DFT results

## Cd2UO5 (space group C2/c)
r2SCAN results
field gradient Vzz (Cd): 8.24 ×10²¹ V/m²
field gradient's asymmetry (Cd): 0.23
field gradient Vzz (U): 28.4 ×10²¹ V/m²
field gradient's asymmetry (U): 0.62

## D03 Fe3Ga (space group Fm-3m), (111) surface, ending in half a plane of Fe over Fe and Fe
r2SCAN results
work function: 3.93 eV

## GaGeV8S16 (space group P-4m2)
r2SCAN results
electrons per atom (filled shells, Ga 4s): 1.0
band centre from the valence band top (filled shells, Ga 4s): -8.61 eV
electrons per atom (filled shells, Ga 4p): 1.7
electrons per atom (filled shells, Ge 4s): 1.3
band centre from the valence band top (filled shells, Ge 4s): -11.07 eV
electrons per atom (filled shells, Ge 4p): 2.1

## Zr6Ni2N (space group No. 12)
r2SCAN results
bulk modulus: 128 GPa